Simulation summary

We ran r2SCAN+U+rVV10 on CdMn$_{5}$Cl$_{12}$ [C2/m, No. 12] and found that its hole effective mass along b is 2.0 m_e and its m$_{h}$* along a is 2.0 m_e. When MgSb$_{4}$Se$_{7}$ [P$\bar{3}$m1, No. 164] is calculated with r2SCAN+rVV10, the hole eff. mass (ab plane) is 0.41 m_e and the c-axis hole mass m$_{h}$,c is 0.30 m_e. When RbMnNpO$_{6}$ [P312, No. 149] is calculated with r2SCAN, the hole eff. mass (ab plane) is 5.1 m_e and the c-axis hole mass m$_{h}$,c is 50 m_e. We ran r2SCAN+rVV10 on CsAgCdBr4 [P21/m] and found that its hole effective mass along b is 0.54 m_e and its hole effective mass at 2 degrees from the crystallographic c direction is 32 m_e.